According to r²SCAN+D3(BJ)-ATM, In5SnBi3Te (P1, no. 1) has a cell volume (Z = 1) of 372.5 Å³ and a volume per atom of 37.25 Å³.

At the DFT-PBEsol level, Pt8Al2Te (P4/mmm) shows a unit cell volume (11 atoms) of 174.8 Å³ and a volume per atom of 15.89 Å³.

At the DFT-r2SCAN level, Ca10LiIn (P-1, no. 2) shows a cell volume V of 465.4 Å³, a number of formula units Z of 1 and a volume per atom of 38.78 Å³.

According to r²SCANh, Sr24MnNbW6N32 (P1, no. 1) has a volume of the unit cell (Z = 1) of 1186 Å³.